| compound | space group | system | method | result | expt. |
|---|---|---|---|---|---|
| CoH3TeO6 | No. 173 | compare: mixture | DFT (LDA) | volume in LDA 8.95 Å³ per atom; formation energy in LDA -1.265 eV per atom | - |
| delafossite EuCuO2 | - | - | DFT-r2SCAN | largest atomic moment 6.06 μB; magnetisation 1.07 T; size of the spin polarisation at Fermi level 100 %; lead of parallel spins over the best other order 2 meV per magnetic atom | - |
| BaGa2Se4 | No. 66 | - | DFT-PBE | volume 30.1 Å³/atom | - |
| MnV2O7 | No. 5 | - | r²SCAN+U | density 3.59 g/cm³; energy above competing phases 30 meV/atom | - |
| Si2O3ClF | No. 143 | - | optB86b-vdW | exfoliation energy 9.0 meV/Å² | - |
| lithium fluoride | No. 160 | - | DFT-HSE06 | theoretical band gap 10.87 eV | LiF (Fm-3m): band gap 14.2 eV (bulk) |
| magnesium titanate | No. 99 | - | DFT-PBEsol | static dielectric constant 14.7 | MgTiO3 (R-3): static permittivity 17 (ceramic, at 5 GHz) |
| Pb2(OH)Cl3·4H2O | P1 | no spin | r²SCAN+rVV10 | density 3.93 g/cm³; cohesive energy 3.54 eV/atom | - |